Calculated properties

Crystal & Symmetry & Theory & Width of the Fermi-level window between the doping limits [eV] \\
\hline
defect chalcopyrite ZnGa2Te4 & I-4 & derived from HSE06, and from the study of doping limits (r2SCAN+rVV10, against HSE06's band edges) & 0.93 \\